compound & symmetry & functional & result \\
\hline
inverse spinel nickel aluminate & #91 & r2SCAN+U & cell volume V (Z = 4) 259.8 Å³ \\
tetragonal Mg₂GdCu & #139 & r2SCAN & unit cell volume (8 atoms) 164.7 Å³ \\
tetragonal VZrTa₂Ge₂ & #107 & PBEsol & volume of the conventional unit cell 205.4 Å³; number of atoms in the cell 12 \\
tetragonal Sr₂AgZn₃Ge₄ & #115 & r2SCAN & unit cell volume 205.8 Å³; number of atoms in the cell 10; volume per atom 20.58 Å³ \\
Ga2TeS & R3m & r2SCAN+D3(BJ) & unit cell volume (hexagonal axes, 12 atoms) 310.2 Å³ \\
monoclinic Al₁₅Ti₈IrO₄₀ & #6 & HSE06 & unit cell volume (Z = 1) 654.1 Å³ \\
AlGa2P3 & P3m1 & GFN1-xTB (tight binding) & conventional cell volume (6 atoms) 132.7 Å³; volume per atom 22.11 Å³ \\
A15 Mo3Si & Pm-3n & LDA & unit cell volume 112.9 Å³; number of formula units Z 2 \\